{"compound": "Ba₄Bi₂O₉", "space_group": "P1̄", "method": "r2SCAN meta-GGA", "hole mass 14° off the bc-plane normal [m_0]": 7.6, "effective mass of holes at an angle of 20° to [011] [m_0]": 14, "hole mass m_h at 14° off the b-axis [m_0]": 16}
{"compound": "Ba3SiO5", "space_group": "I4/mcm", "system": "holes", "method": "HSE06 with spin–orbit coupling", "S at carrier concentration 1e+18 cm⁻³ and T = 900 K [μV/K]": 826, "S at carrier concentration 1e+19 cm⁻³ and T = 900 K [μV/K]": 628, "S at carrier concentration 1e+20 cm⁻³ and T = 900 K [μV/K]": 430, "S at carrier concentration 1e+21 cm⁻³ and T = 900 K [μV/K]": 231}
{"compound": "Li4NiRuO6", "space_group": "C2", "method": "HSE06 hybrid DFT", "maximum absolute site-projected moment within Ru spheres [Bohr magnetons]": 1.62, "maximum absolute site-projected moment within Ni spheres [Bohr magnetons]": 0.94, "maximum absolute site-projected moment within O spheres [Bohr magnetons]": 0.23}
{"compound": "C₁₄H₁₀FNO₂", "space_group": "P1̄", "method": "r2SCAN+rVV10 shifted to the HSE06 gap", "direct absorption onset at α = 1 μm⁻¹ [eV]": 4.38, "calculated onset–gap separation (E_onset − E_gap) [eV]": 1.13, "direct absorption onset at α = 10 μm⁻¹ [eV]": 4.75, "direct contribution to the absorption coefficient at 589 nm [per μm]": 0.00, "theoretical maximum power conversion efficiency of a 0.5 μm thick solar cell from direct absorption [%]": 0.3}
{"compound": "Y₄C₇", "space_group": "P2₁/c", "method": "r2SCAN meta-GGA", "percent expansion of the a axis for 1% volume expansion": 0.39, "percent change in lattice parameter b per 1% change in volume": 0.23, "relative change in cell parameter c (%) for a relative volume change of 1%": 0.39}
{"compound": "Cu₁₂Ga₃Ge", "space_group": "P4/mmm", "method": "r2SCAN meta-GGA", "E_f [eV per atom]": -0.1}
{"compound": "Zr3PdPt2ZnIn2", "space_group": "Amm2", "method": "r2SCAN meta-GGA", "E_f [eV per atom]": -0.9}
{"compound": "Li₂AgRuF₈", "space_group": "Cmmm", "method": "r2SCAN shifted to the HSE06 gap", "refractive index extrapolated to infinite wavelength": 2.38, "optical dielectric constant": 5.68, "static electronic birefringence": 1.666, "optical birefringence at 589 nm": 4.133, "direct absorption onset at α = 1 μm⁻¹ [eV]": 1.35}
{"compound": "BaSi4O9", "space_group": "P321", "system": "Cl on O's site, site 6g at 0.11 0.79 0.33, in the growth that favours it most", "method": "r2SCAN with HSE06 band edges", "remark": "further charges may be stable", "defect formation energy of the 0 charge state for E_F at the valence band edge [eV]": 5.05, "defect formation energy of the -1 charge state for E_F at the valence band edge [eV]": 9.76}
{"compound": "Hf₂NbTiN₄", "space_group": "Pmm2", "method": "SevenNet-0 (machine-learned potential)", "remark": "without LO-TO splitting", "highest Γ-point phonon frequency [cm-1]": 516}
{"compound": "NaAgUSe₃", "space_group": "Cmcm", "method": "r2SCAN+rVV10", "mean Bader atomic volume of sodium [Å3]": 10.7, "mean Bader atomic volume of silver [Å3]": 20.5, "mean Bader atomic volume of uranium [Å3]": 20.6, "mean Bader atomic volume of selenium [Å3]": 33.2}
{"compound": "C₃H₂₀N₄O₁₀", "space_group": "Fmm2", "system": "under 4 GPa pressure", "method": "r2SCAN+D3(BJ)", "remark": "without LO-TO splitting", "highest Γ-point phonon frequency [cm-1]": 3518}